First-principles data

compound	symmetry	method	direction-averaged hole mass [m₀]
RbAgCl2	Cmcm, No. 63	r2SCAN, averaged at 300 K	2.319
GeNCl	Pca21, No. 29	r2SCAN, averaged at 300 K	3.73